DFT results

crystal & space group & method & unit cell volume (24 atoms) [Å³] \\
\hline
Ti3Bi2Sb & Cmcm, #63 & MACE-MPA-0 (machine-learned potential) & 518.2 \\